DFT results

With DFT (PBEsol), we obtain for YScO4 (space group Cm) a cell volume V of 138.3 Å³ and a number of formula units Z of 2.
With DFT (PBEsol), we obtain for Hf2Ir3Ni3 (space group Pmmm) a unit cell volume (Z = 1) of 111.0 Å³.
With DFT (PBEsol), we obtain for TiPdNiAu (space group I-4m2) a unit cell volume of 112.8 Å³, a number of formula units Z of 2 and a volume per atom of 14.09 Å³.
Calculations on tetragonal LaVO4 with rSCAN yield a cell volume V (Z = 4) of 363.4 Å³ and a volume per atom of 15.14 Å³.
Calculations on NaInTe2 (space group Ibam) with hybrid DFT (HSE06) yield a unit cell volume (16 atoms) of 513.4 Å³.
Calculations on NbOSe (space group P63mc) with PBE+D3(BJ) yield a conventional cell volume of 99.05 Å³ and a number of atoms in the cell of 6.
With PET-MAD-S 1.6 (machine-learned potential), we obtain for NbZrTi2Si8 (space group Amm2) a unit cell volume of 357.8 Å³ and a number of formula units Z of 2.
With rSCAN, we obtain for Fe5CoNi2B8 (space group Pm) (remark: doubtful) a unit-cell volume (Z = 1) of 128.1 Å³ and a volume per atom of 8.007 Å³.
Calculations on Ba2SrY3Ag3In3 (space group Imm2) with hybrid DFT (HSE06) yield a cell volume V of 721.9 Å³ and a number of formula units Z of 2.
With DFT (LDA), we obtain for Rb2NaRhI5Br (space group Cm) a conventional cell volume (20 atoms) of 713.3 Å³.
Calculations on AuCu5 (space group P2/m) with DFT (PBE) yield a unit cell volume (6 atoms) of 78.72 Å³.
With r2SCAN+rVV10, we obtain for GaAl3Ge4As4O24 (space group P-3) a unit cell volume (36 atoms) of 327.2 Å³.
With MACE-MPA-0 (machine-learned potential), we obtain for KFeCl3 (space group Pnma) a cell volume of 502.7 Å³ and a number of formula units Z of 4.
With DFT (PBEsol), we obtain for Mo3Cr (space group P4/mmm) a unit cell volume of 57.42 Å³ and a number of formula units Z of 1.
With DFT (PBEsol), we obtain for Cd2TiSnO6 (space group R3) a volume of the conventional unit cell (hexagonal axes, 30 atoms) of 373.2 Å³.
Calculations on GeSn2N4 (space group P21/m) with DFT (r2SCAN) yield a unit cell volume of 214.1 Å³, a number of formula units Z of 2 and a volume per atom of 15.29 Å³.
With DFT (PBEsol), we obtain for NbBC (space group P-6m2) a unit cell volume of 108.7 Å³, a number of atoms in the cell of 12 and a volume per atom of 9.061 Å³.
Calculations on Ca12MgPd5 (space group Immm) with DFT (r2SCAN) yield a volume of the unit cell (36 atoms) of 1065 Å³.
Calculations on Rb2PbF4 (space group Pnma) with DFT (r2SCAN) yield a unit-cell volume of 589.4 Å³ and a number of formula units Z of 4.
Calculations on VRh2Pt (space group Ama2) with vdW-DF3-opt2 yield a volume of the unit cell of 221.4 Å³ and a number of formula units Z of 4.
Calculations on Rb2Li3I5 (space group C2/m) with DFT (r2SCAN) yield a volume of the unit cell of 737.1 Å³, a number of atoms in the cell of 20 and a volume per atom of 36.86 Å³.
Calculations on AgScHf2O6 (space group C2/m) with DFT (r2SCAN) yield a conventional cell volume (20 atoms) of 324.0 Å³.
With DFT (r2SCAN), we obtain for Co2GeS4 (space group I-4) a unit cell volume (Z = 2) of 277.1 Å³ and a volume per atom of 19.79 Å³.
With DFT (LDA), we obtain for NaScSe2 (space group R-3m) a unit-cell volume (hexagonal axes) of 260.5 Å³ and a number of formula units Z of 3.